V2W7N10 in P4/mbm / r2SCAN / cell volume (Z = 2): 412.7 Å³
NbTiSr2Se6 in #123 / SevenNet-l3i5 (machine-learned potential) / unit cell volume (10 atoms): 264.2 Å³
N3SO2F in #9 / r2SCAN+D3(BJ) (remark: doubtful: two programs disagree under rVV10) / unit cell volume: 390.2 Å³ / number of formula units Z: 4
CsAuZnTe2 in Cmme / r2SCAN+D3(BJ)-ATM / unit-cell volume: 683.4 Å³ / number of atoms in the cell: 20 / volume per atom: 34.17 Å³